Computed values

r2SCAN predicts that the (110) surface of YCoSi$_2$ (space group #63) (top layer Y, then Si) has an electron work function of 3.3 eV.

r2SCAN+D3(BJ)-ATM gives the (010) surface of Sc$_6$Sb$_5$Se (space group #12) (6.1 Å film) an electron work function of 4.2 eV.

r2SCAN gives the (10$\bar{1}$3) surface of LaZnGa (space group #194) an electron work function of 3.2 eV.

r2SCAN+D4 gives the (0001) surface of LaGaC$_6$ (space group #191) an electron work function of 3.6 eV.

SCAN+rVV10 gives a sheet of ZrTi2Te6 (space group P-31m) (1 layer) (remark: doubtful) an electron work function of 4.9 eV.

r2SCAN predicts that the (110) surface of CuTiRuO6 (space group P42nm) has an electron work function of 6.4 eV.

r2SCAN gives the (001) surface of ScTi$_9$N$_9$ (space group #2) (top layer 2 Ti, then 2 N) an electron work function of 3.3 eV.

r2SCAN gives the (001) surface of MgPd$_5$Te (space group #123) (top layer half a plane of Te, then 2 Pd) an electron work function of 4.9 eV.